Fe3F8 [C2/m] by r2SCAN+U+rVV10 -> net moment 0.55 μB/atom
Fe2Tc4GeSb [R-3m] by r2SCAN, from the Fermi surface -> mean plasma frequency 3.62 eV